CsTcF6 (R-3m); vdW-DF-C09; unit cell volume (hexagonal axes, 24 atoms): 410.1 Å³
HgPb2SSe2 (I4mm); r²SCAN; unit cell volume (Z = 2): 321.7 Å³; volume per atom: 26.81 Å³
Ga2VTa (Pm); HSE06; unit-cell volume (4 atoms): 61.44 Å³
InLiGeS4 (I-4); PBEsol; unit cell volume (Z = 2): 326.8 Å³